Computed values

ordered WSe0.5S1.5 [P-6m2, no. 187], Va_S defect, Wyckoff site 2g, x = 0, y = 0, z = 0.31 by r2SCAN+rVV10 with HSE06 band edges => acceptor ionization energy (−/0) 1.07 eV, transition level ε(−/0) measured down from the CBM 0.35 eV, transition level ε(2−/−) measured from the VBM 1.24 eV, transition level ε(2−/−) measured down from the CBM 0.19 eV
SrC2O2N2 [R3c, no. 161], H_i defect by r2SCAN with HSE06 band edges => transition level ε(−/+) measured from the VBM 3.37 eV, transition level ε(−/+) measured down from the CBM 2.01 eV
zinc-blende GaAs [F-43m], Be on Ga's site next to a vacancy of As by DFT-HSE06 => transition level ε(0/2+) measured from the VBM 0.32 eV, transition level ε(0/2+) measured down from the CBM 1.03 eV
rocksaline MgMoN2, Va_Mg defect by DFT-HSE06 => acceptor ionization energy (−/0) 0.03 eV, transition level ε(−/0) measured down from the CBM 1.22 eV, transition level ε(2−/−) measured from the VBM 0.10 eV, transition level ε(2−/−) measured down from the CBM 1.14 eV
zircon-type HfSiO4, nearest-neighbor P_Si–F_O pair by DFT-r2SCAN => transition level ε(0/2+) measured from the VBM 3.00 eV, transition level ε(4−/0) measured from the VBM 5.36 eV
Al5C3N [P63/mmc, no. 194], B_C defect, at (0, 0, 0), Wyckoff 2a by r2SCAN with HSE06 band edges (remark: further charges may be stable) => acceptor ionization energy (−/0) 0.35 eV, transition level ε(−/0) measured down from the CBM 1.97 eV
La2GaN3 [C2/c, no. 15], N_Ga defect by DFT-HSE06 => transition level ε(0/2+) measured from the VBM 1.35 eV, transition level ε(0/2+) measured down from the CBM 1.28 eV
monoclinic ZnWO4, Li_Zn defect by DFT-HSE06 => transition level ε(0/+) measured from the VBM 0.13 eV, donor ionization energy (0/+) 4.25 eV, acceptor ionization energy (−/0) 0.67 eV, transition level ε(−/0) measured down from the CBM 3.72 eV
Sr(OH)2 [Pnma, no. 62], Na_Sr defect by r2SCAN with HSE06 band edges (remark: further charges may be stable) => acceptor ionization energy (−/0) 1.76 eV, transition level ε(−/0) measured down from the CBM 4.16 eV
AuAlTe2 [Ibam], Al vacancy by r2SCAN+rVV10 with HSE06 band edges => transition level ε(3−/2−) measured from the VBM 1.35 eV, transition level ε(3−/2−) measured down from the CBM 0.06 eV
BaMo3O10 [P21/c, no. 14], Mn_Mo defect, crystallographic site 4e, x/a = 0.35, y/b = 0.63, z/c = 0.41 by r2SCAN with HSE06 band edges (remark: further charges may be stable) => transition level ε(0/+) measured from the VBM 1.78 eV, donor ionization energy (0/+) 1.98 eV, acceptor ionization energy (−/0) 2.68 eV, transition level ε(−/0) measured down from the CBM 1.08 eV, transition level ε(2−/−) measured from the VBM 2.87 eV, transition level ε(2−/−) measured down from the CBM 0.89 eV
C-type Y2O3, nearest-neighbor Ge_Y–Al_Y pair by DFT-r2SCAN (remark: some electrons of Al_Y–Ge_Y(-3) may be the host's own) => transition level ε(3−/−) measured from the VBM 4.50 eV
Ag2BeSiS4 [I-4, no. 82], S_Si defect by DFT-HSE06 => transition level ε(+/2+) measured from the VBM 0.27 eV, transition level ε(+/2+) measured down from the CBM 3.11 eV, transition level ε(0/+) measured from the VBM 1.04 eV, donor ionization energy (0/+) 2.35 eV, acceptor ionization energy (−/0) 1.37 eV, transition level ε(−/0) measured down from the CBM 2.01 eV
HfP2S6 [Fdd2, no. 43], As_S defect, at (0.01, 0.23, 0.17) on the 16b Wyckoff position by r2SCAN+rVV10 with HSE06 band edges => transition level ε(+/2+) measured from the VBM 0.40 eV, transition level ε(+/2+) measured down from the CBM 2.85 eV, transition level ε(0/+) measured from the VBM 0.85 eV, donor ionization energy (0/+) 2.40 eV, acceptor ionization energy (−/0) 1.77 eV, transition level ε(−/0) measured down from the CBM 1.47 eV
SrLaMgTaO6 [Pc, no. 7], H_i defect by r2SCAN with HSE06 band edges => transition level ε(−/+) measured from the VBM 4.04 eV, transition level ε(−/+) measured down from the CBM 1.76 eV
La4Zr3O12 [P1, no. 1], F_O defect, at (0.66, 0.49, 0.18), Wyckoff 1a by DFT-HSE06 => transition level ε(0/+) measured from the VBM 4.63 eV, donor ionization energy (0/+) 0.84 eV, acceptor ionization energy (−/0) 5.46 eV, transition level ε(−/0) measured down from the CBM 0.01 eV
C10H6N2O4 [P-1], Cl on O's site, site 2i at 0.29 0.43 0.92 by r2SCAN+rVV10 with HSE06 band edges => transition level ε(0/+) measured from the VBM 0.66 eV, donor ionization energy (0/+) 2.18 eV, acceptor ionization energy (−/0) 2.74 eV, transition level ε(−/0) measured down from the CBM 0.10 eV
fluoroperovskite CsCaF3, Va_Cs defect by r2SCAN with HSE06 band edges (remark: further charges may be stable) => acceptor ionization energy (−/0) 1.95 eV, transition level ε(−/0) measured down from the CBM 7.29 eV
4H-SnS2, Fe_Sn defect by DFT-HSE06 => transition level ε(0/+) measured from the VBM 0.21 eV, donor ionization energy (0/+) 1.94 eV, acceptor ionization energy (−/0) 1.43 eV, transition level ε(−/0) measured down from the CBM 0.72 eV
diamond cubic Si [Fd-3m], Au on Si's site next to interstitial H by DFT-r2SCAN (remark: at or just beyond a band edge in HSE06) => transition level ε(+/2+) measured from the VBM -0.18 eV
ordered AgGa0.5Al0.5Se2 [I-4, no. 82], Va_Al defect by r2SCAN+rVV10 with HSE06 band edges => transition level ε(0/+) measured from the VBM 0.27 eV, donor ionization energy (0/+) 1.62 eV
Cu2Ga2Te3S [C2], Mg on Cu's site by DFT-HSE06 => transition level ε(0/+) measured from the VBM 1.47 eV, donor ionization energy (0/+) 0.01 eV
non-crystalline Ga40O60, Ag_i defect, site-to-site average by DFT-HSE06 (remark: this method failed its lab check; a learned potential made the glass) => transition level ε(+/2+) measured from the VBM 0.83 eV, transition level ε(+/2+) measured down from the CBM 2.92 eV
wurtzite BeTe, Al_Be defect by DFT-HSE06 => transition level ε(−/+) measured from the VBM 2.29 eV, transition level ε(−/+) measured down from the CBM 0.63 eV